DFT results

Formula	Symmetry	System	Method	Result
Ti2O3	P-4m2, No. 115	wavelength: 633, thickness: 10	DFT-PBEsol	lowest principal plasma energy 1.38 eV; transparency bandwidth above the lowest plasmon energy 0.09 eV; optical reflectivity at a wavelength of 633 nm 52 %; −ε′/ε″ (633 nm) 0.33; perceptual lightness L* 74; a* (CIE 1976 L*a*b*) -7
TiWC2	P63/mmc	wavelength: 633, thickness: 10	DFT-r2SCAN	lowest principal plasma energy 1.63 eV; optical reflectivity at a wavelength of 633 nm 60 %; −ε′/ε″ (633 nm) 0.00; perceptual lightness L* 80; a* (CIE 1976 L*a*b*) 2; CIE 1976 colour parameter b* 8
ZrCl2F	Cmcm, No. 63	-	r2SCAN+D4	lowest principal plasma energy 0.03 eV; −ε′/ε″ (633 nm) 0.00; optical reflectivity at a wavelength of 633 nm 35 %; fraction of incident solar radiation absorbed by a flat surface 70 %
CsNa4Bi4	P4/mmm	-	r2SCAN+rVV10	lowest principal plasma energy 1.84 eV; fraction of incident solar radiation absorbed by a flat surface 28 %; −ε′/ε″ (555 nm) 1.74; optical reflectivity at a wavelength of 555 nm 74 %; polarization contrast in reflectance at 555 nm 59 points
Pd2Cu2Zn3Sn2	R-3m	wavelength: 800, thickness: 10	DFT-PBEsol	lowest principal plasma energy 6.32 eV; optical reflectivity at a wavelength of 800 nm 66 %; −ε′/ε″ (800 nm) 0.50; perceptual lightness L* 84; a* (CIE 1976 L*a*b*) 0.00; CIE 1976 colour parameter b* 7
Li3MgAu2In2	P-4m2, No. 115	-	DFT-r2SCAN	lowest principal plasma energy 7.01 eV; fraction of incident solar radiation absorbed by a flat surface 24 %; −ε′/ε″ (633 nm) 3.61; optical reflectivity at a wavelength of 633 nm 86 %; daylight transmittance at a film thickness of 10 nm 72 %
BaPbI	P4/nmm	-	r2SCAN+rVV10	lowest principal plasma energy 0.43 eV; fraction of incident solar radiation absorbed by a flat surface 44 %; −ε′/ε″ (633 nm) 0.00; optical reflectivity at a wavelength of 633 nm 64 %
Ti2AlC MAX phase	P6_3/mmc, No. 194	wavelength: 800, thickness: 10	DFT-PBEsol	lowest principal plasma energy 2.13 eV; middle principal plasma frequency normalised by the highest 1; optical reflectivity at a wavelength of 800 nm 51 %; −ε′/ε″ (800 nm) 0.00; perceptual lightness L* 73; a* (CIE 1976 L*a*b*) -3
KMoO3	Pm-3m, No. 221	-	DFT-r2SCAN	lowest principal plasma energy 5.08 eV; fraction of incident solar radiation absorbed by a flat surface 36 %; daylight transmittance at a film thickness of 200 nm 41 %
SrBiI	P4/nmm, No. 129	-	DFT-r2SCAN	lowest principal plasma energy 0.37 eV; fraction of incident solar radiation absorbed by a flat surface 42 %; −ε′/ε″ (633 nm) 0.52; optical reflectivity at a wavelength of 633 nm 68 %; daylight transmittance at a film thickness of 10 nm 86 %
CsCu3S3	P-62m, No. 189	wavelength: 633, thickness: 10	DFT-PBE	lowest principal plasma energy 0.11 eV; transparency bandwidth above the lowest plasmon energy 1.49 eV; optical reflectivity at a wavelength of 633 nm 33 %; −ε′/ε″ (633 nm) 0.00; perceptual lightness L* 52; a* (CIE 1976 L*a*b*) 11
KCu6Se6	Fmmm, No. 69	wavelength: 633, thickness: 10	DFT-r2SCAN	lowest principal plasma energy 0.63 eV; middle principal plasma frequency normalised by the highest 0.93; transparency bandwidth above the lowest plasmon energy 0.29 eV; optical reflectivity at a wavelength of 633 nm 10 %; −ε′/ε″ (633 nm) 0.00; perceptual lightness L* 40